First-principles data

Q: What does DFT-r2SCAN give for Zr6CuO (P-1)?
A: The E_f is -0.7 eV atom⁻¹.

Task: estimate the DFT-r2SCAN result for YCo2Zn10 (Fmmm) (remark: metallic, and in good metals electrons carry most of the heat).
Answer: B/G ratio 1.97, longitudinal speed of sound 4.84 km s⁻¹, shear-wave speed cs 2.66 km s⁻¹, mean acoustic wave velocity 2.97 km s⁻¹, TD 362 K and κ_min 0.95 W/(m K)

Q: What does DFT-r2SCAN give for Sr3CaAg (Cm)?
A: The Fermi-level density of states is 0.91 per eV per atom.

Task: estimate the DFT-r2SCAN result for MgIrRuMnC (Pmmm) (remark: not the ground state).
Answer: magnetic moment 0.8 μ_B/atom